Calculated properties

PBEsol+U run on Li2S (P63/mmc) finished: conventional cell volume (Z = 2) = 82.07 Å³
GGA-PBE run on ZrMoN2 (P-3m1) finished: unit cell volume = 44.59 Å³, number of formula units Z = 1, volume per atom = 11.15 Å³
CHGNet 0.3.0 (machine-learned potential) run on rutile-type tantalum(IV) oxide finished: unit cell volume (6 atoms) = 71.89 Å³, volume per atom = 11.98 Å³
GGA-PBEsol run on InGa3As4 (Pm) finished: conventional cell volume (8 atoms) = 193.9 Å³